Calculated properties

Q: What does PBEsol give for MnPd4CuNi3 (Fmm2)?
A: The conventional cell volume (36 atoms) is 456.7 Å³.

Task: estimate the r2SCAN result for InGaAs2 (P3m1).
Answer: conventional cell volume (12 atoms) 307.3 Å³

Q: What does r2SCAN give for TiTaW2 (P4mm)?
A: The conventional cell volume is 66.08 Å³ and the number of atoms in the cell is 4.

Q: What does WC give for Pb5SnSe6 (C2/m)?
A: The conventional cell volume is 685.3 Å³, the number of atoms in the cell is 24 and the volume per atom is 28.56 Å³.

Q: What does LDA give for scandium trialuminide (R-3m)?
A: The conventional cell volume (hexagonal axes, 12 atoms) is 195.9 Å³.

Task: estimate the SevenNet-0 (machine-learned potential) result for La2Ir2Pd (C2/m).
Answer: conventional cell volume 224.1 Å³ and number of formula units Z 2

Q: What does r2SCAN give for SrRhAl (P213)?
A: The conventional cell volume (12 atoms) is 292.6 Å³.

Task: estimate the r²SCAN+rVV10 result for ZnAlSbTe (R3m).
Answer: conventional cell volume (hexagonal axes, Z = 3) 344.3 Å³

Q: What does PBE give for Li2TaNbO6 (Pmm2)?
A: The conventional cell volume is 127.5 Å³ and the number of formula units Z is 1.

Q: What does r2SCAN give for MgZn4O5 (P3m1)?
A: The conventional cell volume is 236.2 Å³ and the number of formula units Z is 2.

Q: What does PBEsol give for Sc4YAlN6 (Amm2)?
A: The conventional cell volume is 272.6 Å³ and the number of atoms in the cell is 24.

Task: estimate the r2SCAN result for GaAl3As3Bi (R3m).
Answer: conventional cell volume (hexagonal axes, Z = 3) 598.7 Å³